Calculated properties

r²SCAN+rVV10 run on non-crystalline Si₀.₈₇Ba₀.₁₃OxNy (N/(N+O) = 0.55) (remark: a learned potential made the glass; this method failed its lab check; its conductivities tend to be low) finished: diffuson thermal conductivity (Allen-Feldman) at 300 K = 0.896 W m-1 K-1, thermal diffusivity a (T = 300 K) = 0.482 mm²/s
r²SCAN+rVV10 run on non-crystalline S₅₀Te₃₃Ge₁₇ (remark: a learned potential made the glass; this method failed its lab check; its conductivities tend to be low) finished: diffuson thermal conductivity (Allen-Feldman) at 300 K = 0.142 W m-1 K-1, thermal diffusivity a (T = 300 K) = 0.114 mm²/s
r²SCAN+rVV10 run on non-crystalline Te₄₁Se₃₆As₂₃ (remark: a learned potential made the glass; this method failed its lab check; its conductivities tend to be low) finished: diffuson thermal conductivity (Allen-Feldman) at 300 K = 0.134 W m-1 K-1, thermal diffusivity a (T = 300 K) = 0.108 mm²/s
r²SCAN+rVV10 run on amorphous Sn79Ga13In8 oxide (remark: a learned potential made the glass; this method failed its lab check; its conductivities tend to be low) finished: diffuson thermal conductivity (Allen-Feldman) at 300 K = 0.847 W m-1 K-1, thermal diffusivity a (T = 300 K) = 0.340 mm²/s
r²SCAN+rVV10 run on non-crystalline Si₀.₅₇B₀.₄₃ (mass density 2.171 g cm⁻³) (remark: a learned potential made the glass; this method failed its lab check; its conductivities tend to be low) finished: diffuson thermal conductivity (Allen-Feldman) at 300 K = 0.717 W m-1 K-1, thermal diffusivity a (T = 300 K) = 0.386 mm²/s
r²SCAN+rVV10 run on non-crystalline B₀.₆₄H₀.₂₉N₀.₀₇ (mass density 2.025 g cm⁻³) (remark: a learned potential made the glass; this method failed its lab check; its conductivities tend to be low) finished: diffuson thermal conductivity (Allen-Feldman) at 300 K = 1.03 W m-1 K-1, thermal diffusivity a (T = 300 K) = 0.426 mm²/s
r²SCAN+rVV10 run on non-crystalline Se₆₆Sb₂₀Ge₁₄ (remark: a learned potential made the glass; this method failed its lab check; its conductivities tend to be low) finished: diffuson thermal conductivity (Allen-Feldman) at 300 K = 0.144 W m-1 K-1, thermal diffusivity a (T = 300 K) = 0.112 mm²/s
r²SCAN+rVV10 run on non-crystalline Hf₀.₆₉Si₀.₃₁O₂ (remark: a learned potential made the glass; this method failed its lab check; its conductivities tend to be low) finished: diffuson thermal conductivity (Allen-Feldman) at 300 K = 0.670 W m-1 K-1, thermal diffusivity a (T = 300 K) = 0.293 mm²/s
r²SCAN+rVV10 run on amorphous Ta54Mg37Hf9 oxide (remark: a learned potential made the glass; this method failed its lab check; its conductivities tend to be low) finished: diffuson thermal conductivity (Allen-Feldman) at 300 K = 0.789 W m-1 K-1, thermal diffusivity a (T = 300 K) = 0.323 mm²/s
r²SCAN+rVV10 run on non-crystalline Te₅₁Si₂₉In₂₀ (remark: a learned potential made the glass; this method failed its lab check; its conductivities tend to be low) finished: diffuson thermal conductivity (Allen-Feldman) at 300 K = 0.129 W m-1 K-1, thermal diffusivity a (T = 300 K) = 0.109 mm²/s
r²SCAN+rVV10 run on non-crystalline Si₀.₅₅Zr₀.₂₅Ti₀.₂O₂ (remark: a learned potential made the glass; this method failed its lab check; its conductivities tend to be low) finished: diffuson thermal conductivity (Allen-Feldman) at 300 K = 0.823 W m-1 K-1, thermal diffusivity a (T = 300 K) = 0.407 mm²/s
r²SCAN+rVV10 run on non-crystalline Te₄₂Ge₂₉Si₂₁Se₈ (remark: a learned potential made the glass; this method failed its lab check; its conductivities tend to be low) finished: diffuson thermal conductivity (Allen-Feldman) at 300 K = 0.141 W m-1 K-1, thermal diffusivity a (T = 300 K) = 0.113 mm²/s
r²SCAN+rVV10 run on amorphous Ti88Sc12 oxide (remark: a learned potential made the glass; this method failed its lab check; its conductivities tend to be low) finished: diffuson thermal conductivity (Allen-Feldman) at 300 K = 1.21 W m-1 K-1, thermal diffusivity a (T = 300 K) = 0.454 mm²/s
r²SCAN+rVV10 run on non-crystalline SiOxNy (N/(N+O) = 0.56) (remark: a learned potential made the glass; this method failed its lab check; its conductivities tend to be low) finished: diffuson thermal conductivity (Allen-Feldman) at 300 K = 1.23 W m-1 K-1, thermal diffusivity a (T = 300 K) = 0.613 mm²/s
r²SCAN+rVV10 run on non-crystalline Te₅₀S₃₅P₁₅ (remark: a learned potential made the glass; this method failed its lab check; its conductivities tend to be low) finished: diffuson thermal conductivity (Allen-Feldman) at 300 K = 0.133 W m-1 K-1, thermal diffusivity a (T = 300 K) = 0.110 mm²/s
r²SCAN+rVV10 run on non-crystalline SnO₂-SiO₂-ZnO (27 mol% SiO₂ and 7 mol% ZnO, balance SnO₂) (remark: a learned potential made the glass; this method failed its lab check; its conductivities tend to be low) finished: diffuson thermal conductivity (Allen-Feldman) at 300 K = 0.647 W m-1 K-1, thermal diffusivity a (T = 300 K) = 0.288 mm²/s